Simulation summary

We ran hybrid DFT (HSE06) on CaBi2TiO6 [R3] and found that its electronic permittivity is 5.04, its lowest optical vibration at Γ is 77 cm⁻¹ and its highest vibration at Γ, with the longitudinal shift is 693 cm⁻¹.